- HfTiP2 in P63mc: r2SCAN volume-normalized absorption cross section of a small nanosphere in water (400–700 nm) 16 μm²/μm³, volume-normalized absorption cross section of a small nanosphere in water (700–1350 nm) 5.3 μm²/μm³